tetragonal CeOs₂Si₂ [I4/mmm, tetragonal] was studied in r2SCAN, where its mean Bader charge (Ce) equals 1.60 e, its mean Bader charge (Os) equals -1.43 e and its mean Bader charge (Si) equals 0.63 e.
Within r2SCAN+rVV10, PtSO4 [Cc] is found to have a mean Bader charge (Pt) of 1.07 e, a mean Bader charge (S) of 4.05 e and a mean Bader charge (O) of -1.28 e.
Within r2SCAN, BaCa2Ga2Al3 [P63/mmc] is found to have a mean Bader charge (Ba) of 1.15 e, a mean Bader charge (Ca) of 1.31 e, a mean Bader charge (Ga) of -1.76 e and a mean Bader charge (Al) of -0.08 e.
Within r2SCAN, tetragonal Rb₂TlHoF₆ [I4/m, tetragonal] is found to have a mean Bader charge (Rb) of 0.91 e, a mean Bader charge (Tl) of 0.87 e, a mean Bader charge (Ho) of 2.33 e and a mean Bader charge (F) of -0.84 e.
rhombohedral Rb₄ScPa₃Te₈ [R-3m, rhombohedral] was studied in r2SCAN+rVV10, where its mean Bader charge (Rb) equals 0.76 e, its mean Bader charge (Sc) equals 1.68 e, its mean Bader charge (Pa) equals 1.74 e and its mean Bader charge (Te) equals -1.24 e.
Within r2SCAN+rVV10, hexagonal Na₃Sr₃SbAs₂ [P-62m, hexagonal] is found to have a mean Bader charge (Na) of 0.77 e, a mean Bader charge (Sr) of 1.38 e, a mean Bader charge (Sb) of -2.17 e and a mean Bader charge (As) of -2.13 e.
Within r2SCAN, Pd4SnSb [C2/m] is found to have a mean Bader charge (Pd) of -0.33 e, a mean Bader charge (Sn) of 0.77 e and a mean Bader charge (Sb) of 0.55 e.
Within r2SCAN, tetragonal Ca₂RuIrSi₂ [P-4m2, tetragonal] is found to have a mean Bader charge (Ca) of 1.35 e, a mean Bader charge (Ru) of -0.92 e, a mean Bader charge (Ir) of -1.76 e and a mean Bader charge (Si) of -0.01 e.
Within r2SCAN+rVV10, monoclinic C₄H₉ClO₂S [P2₁/c, monoclinic] is found to have a mean Bader charge (C) of 0.29 e, a mean Bader charge (H) of 0.18 e, a mean Bader charge (O) of -1.24 e, a mean Bader charge (S) of 0.44 e and a mean Bader charge (Cl) of -0.76 e.
tetragonal Mg₂Ni₅B₂As [P4/mbm, tetragonal] was studied in r2SCAN, where its mean Bader charge (Mg) equals 1.63 e, its mean Bader charge (Ni) equals -0.35 e, its mean Bader charge (B) equals -0.50 e and its mean Bader charge (As) equals -0.49 e.
monoclinic Pd₈Ga₂P [C2/m, monoclinic] was studied in r2SCAN, where its mean Bader charge (Pd) equals -0.18 e, its mean Bader charge (Ga) equals 0.67 e and its mean Bader charge (P) equals 0.10 e.
Within r2SCAN, rhombohedral CaPt₅As [R-3, rhombohedral] is found to have a mean Bader charge (Ca) of 1.45 e, a mean Bader charge (Pt) of -0.38 e and a mean Bader charge (As) of 0.46 e.
monoclinic Ag₂IrO₄ [C2/m, monoclinic] was studied in r2SCAN, where its mean Bader charge (Ag) equals 0.75 e, its mean Bader charge (Ir) equals 2.13 e and its mean Bader charge (O) equals -0.90 e.
orthorhombic FeHfF₆ [Immm, orthorhombic] was studied in r2SCAN+U, where its mean Bader charge (Fe) equals 1.66 e, its mean Bader charge (Hf) equals 2.94 e and its mean Bader charge (F) equals -0.77 e.
monoclinic KHgMnCl₅ [C2/c, monoclinic] was studied in r2SCAN+U+rVV10, where its mean Bader charge (K) equals 0.88 e, its mean Bader charge (Hg) equals 0.97 e, its mean Bader charge (Mn) equals 1.41 e and its mean Bader charge (Cl) equals -0.65 e.
tetragonal BaMnGa₂Ge [P4/mmm, tetragonal] was studied in r2SCAN, where its mean Bader charge (Ba) equals 1.13 e, its mean Bader charge (Mn) equals 0.12 e, its mean Bader charge (Ga) equals -0.28 e and its mean Bader charge (Ge) equals -0.70 e.